First-principles data

monoclinic FeSrSbO₅ (No. 15) / r2SCAN+U (remark: elastically unstable) / C46 33.0 GPa
rhombohedral V₂Te₃ (No. 167) / r2SCAN / theoretical E_gap with SO coupling 0.00 eV
trigonal AlIn₅P₄As₂ (No. 156), biaxially strained by +2.4% in the (0001) plane / HSE06 / lowest q = 0 optical phonon frequency ν_opt (minus sign if imaginary) 34.58 cm^-1
orthorhombic TiGeO₄ (No. 65), O interstitial (Oᵢ) / r2SCAN with HSE06 band edges (remark: further charges may be stable) / ZPL for capture of a valence-band hole (initial charge state -2) 2.13 eV
tetragonal Ta₁₀SeS₃ (No. 99) / r2SCAN+rVV10 / C_abs/V of a small sphere in water (400–700 nm) 15 μm²/μm³ / C_abs/V of a small sphere in water (700–1350 nm) 5.1 μm²/μm³
rhombohedral ScLuB₂O₆ (No. 148) / HSE06+BSE (remark: doubtful) / binding energy Eb of the lowest-energy direct exciton 1.171 eV / EX (lowest bright state) 5.418 eV / refractive index n at 589 nm with electron-hole interaction 1.866
Cd3Hg2STe4 (R3m) / r2SCAN / lowest q = 0 optical phonon frequency ν_opt (minus sign if imaginary) 16.18 cm^-1
yttrium disilicide (112̄0) [P6/mmm] on a gallium(001) [Cmce] substrate / r2SCAN+rVV10 / separation work 1.30 J/m2 / shortest distance across the interface 2.52 Å / Φ(YSi₂) − Φ(Ga) -0.41 eV
MgSiO₃ post-perovskite (No. 63) / r2SCAN / ⟨q_Bader⟩(Mg) 1.77 e / ⟨q_Bader⟩(Si) 3.32 e / ⟨q_Bader⟩(O) -1.70 e
Cs2Fe2O(PO4)2 (P-1) / r2SCAN+U shifted to the HSE06 gap / zero-frequency electronic refractive index 1.68 / electronic dielectric constant 2.81 / RI at 589 nm 1.71 / Δn(λ → ∞) 0.079 / birefringence (λ = 589 nm) 0.091 / νd 29
orthorhombic Ga₃N₂P (No. 36), (010) surface plane, film thickness 8.8 Å / PBEsol+D3 / surface ionization energy 5.39 eV
trigonal PtRb₂C₂ (No. 164) / HSE06 + SOC / ratio of electrical conductivity to relaxation time at 900 K without doping 0.0035 ×10¹⁸ per Ω m s
tetragonal CdRb₂Cl₄ (No. 139), (001) surface plane, Cl termination above Rb, from the bulk band edges / r2SCAN+rVV10 / surface ionization energy 6.39 eV
delafossite AgRhO2 (R-3m), Rh vacancy / r2SCAN with HSE06 band edges / number of unpaired spins in charge state 0 3 / number of unpaired spins in charge state -1 2 / number of unpaired spins in charge state -2 1 / number of unpaired spins in charge state -3 0.00
rhombohedral Y₈Te₄Se₃S (No. 166) / r2SCAN+rVV10 / Fermi-level density of states g(EF) in the presence of SOC 0.32 per eV per atom
monoclinic VAl₂La₃O₉ (No. 12) / r2SCAN+U / C46 8.9 GPa
orthorhombic WCrIn₂O₈ (No. 65) / r2SCAN+U / density of states effective mass for electrons 17 m_e / conduction band effective density of states Nc at 300 K 1.7e+21 cm^-3 / splitting between the lowest CB and the next like-spin CB 1.05 eV / hole effective mass mp* 2.6 m_e / valence band DOS mass 2.4 m_e / effective DOS Nv (T = 300 K) 9.3e+19 cm^-3
tetragonal Cu₃BaSi (No. 129) / HSE06 / formation enthalpy -0.16 eV atom⁻¹
triclinic C₉H₁₂O₄ (No. 1) / r2SCAN+rVV10 shifted to the HSE06 gap / lowest photon energy with direct absorption coefficient α_dir ≥ 1 μm⁻¹ 4.55 eV / theoretical absorption onset relative to the band gap 0.00 eV / lowest photon energy with direct absorption coefficient α_dir ≥ 10 μm⁻¹ 4.70 eV / direct-transition absorption coefficient α(589 nm) 0.00 per μm / limiting efficiency of a 0.5-micrometre-thick solar cell based on the direct absorption spectrum 0.0 %
tetragonal Al₂Pd₅La (No. 139) / LDA / average DOS within approximately ±0.2 eV of the Fermi level 0.305 states/eV per atom
monoclinic TlKTe₅ (No. 8) / r2SCAN+rVV10 / Fermi-level density of states g(EF) in the presence of SOC 0.017 per eV per atom
LiAuF4 (C2/c), holes / HSE06 + SOC (remark: The holes are so heavy that they may hop rather than move in bands, which the calculation assumes) / max. power factor/τ (T = 300 K) 15 ×10¹⁰ W/(m K² s) / max. power factor/τ (T = 600 K) 16 ×10¹⁰ W/(m K² s) / max. power factor/τ (T = 900 K) 15 ×10¹⁰ W/(m K² s)
monoclinic AlZnSr₂ (No. 11) / r2SCAN / V/N 32.4 Å^3/atom
monoclinic Ca₄O₃F₂ (No. 12) / r2SCAN / linear pressure coefficient of Eg 58.1 meV/GPa / theoretical hydrostatic deformation potential of the gap (dE_g/dlnV) -4.88 eV / theoretical direct-gap volume deformation potential aV -4.88 eV / bulk modulus (K) 84.0 GPa